| crystal | symmetry | system | functional | remark | result |
|---|---|---|---|---|---|
| Cr(Se₂O₅)(HSeO₃) | P2₁/c | - | r2SCAN+U | - | me* (DOS) 5.6 m₀; NC (300 K) 3.4e+20 cm⁻³; separation between the lowest conduction band and the next one of the same spin 0.10 eV; hole effective mass mh* 14 m₀; hole density-of-states effective mass 12 m₀; valence band effective density of states Nv at room temperature 1e+21 cm⁻³ |
| HfPdAgAl | F4̄3m | - | DFT-r2SCAN | - | imaginary part of the interband dielectric function at 3 eV 10; imaginary part of the interband dielectric function at 5 eV 11 |
| MgZnMo₂N₄ | P3̄m1 | uniaxially strained by -3.6% along [0001] | DFT-r2SCAN | - | average transverse strain 0.518 % |
| NiMnSi₂O₆ | P2₁/c | - | r2SCAN+U | - | shear modulus 62 GPa; elastic modulus (E) 159 GPa |
| MoFePt₂ | P4/mmm | - | PET-OMat-S (machine-learned potential) | - | formation energy from the elements -0.3 eV per atom |
| RhTe(101̄0) (P6₃/mmc) on a NaInSe₂(101̄4) (R3̄m) substrate | - | - | r2SCAN+rVV10 | - | d_min (film–substrate) 3.24 angstrom; interface dipole potential step ΔV 0.14 eV |
| V(110)/corundum-type Al₂O₃(0001) interface | - | - | r2SCAN+rVV10 | - | interfacial distance 1.92 angstrom |
| Sr₂Mg₁₂Ag₇ | P6̄ | - | DFT-r2SCAN | - | distance between the nearest magnesium and silver atoms 2.69 angstrom; distance between the nearest strontium and silver atoms 3.45 angstrom |
| LaRhAuSi2 | I-4m2 | - | DFT-r2SCAN | metallic, and in good metals electrons carry most of the heat | K/G 2.58; longitudinal wave speed cL 4.71 km/s; shear wave velocity 2.38 km/s; vm 2.67 km/s; θ_Debye 301 K; amorphous limit of the lattice thermal conductivity 0.75 W/(m K) |
| Pt(100) (Fm3̄m) on a Mo₂N(001) (I4₁/amd) substrate | - | - | r2SCAN+rVV10 | - | ideal work of separation 4.31 J m-2; d_min (film–substrate) 2.41 angstrom; ΔΦ (Pt relative to Mo₂N) 2.08 eV |
| Al₈PAs₃Sb₄ | C2 | uniaxially strained by +1.5% along [010] | DFT-r2SCAN | - | unit-cell parameter a 8.315 angstrom; b 11.92 angstrom; c lattice constant 8.320 angstrom; volumetric mass density 3.860 g/cc; mean distance to the closest neighbouring atom 2.500 angstrom; shortest bond length from Sb to its first coordination sphere 2.653 angstrom |
| NbMo₇ | P4/mmm | - | DFT-r2SCAN | - | transition temperature Tc calculated with μ* set to 0.10 0.00 K; transition temperature Tc calculated with μ* set to 0.16 0.00 K |
| Ba₂BN₂F | Pnma | Ba vacancy, 4c site at fractional coordinates (0.18, 0.25, 0.51), growth optimized for forming this defect | r2SCAN with HSE06 band edges | - | E_form (EF at midgap) 3.02 eV |
| LaPtP | P6₃/mmc | - | DFT-r2SCAN | - | La-site Vzz -3.33 ×10²¹ V/m²; asymmetry parameter of the electric field gradient at La 0.00; La NQCC (absolute value) 16.6 MHz; highest nuclear quadrupole resonance frequency of lanthanum 3.55 MHz; P-site Vzz -5.29 ×10²¹ V/m²; asymmetry parameter of the electric field gradient at P 0.00 |
| TiRh₃ | Pm3̄m | - | DFT-r2SCAN | - | position of the reflectivity dip 510 nm; minimum reflectance of the dip 63 % |
| ScHfPt | Pnma | neutral O interstitial, cell size N_atoms = 24 | SG4 | - | density of electronic states g(E) within roughly 0.4 eV on either side of the Fermi level 0.678 states/eV per atom |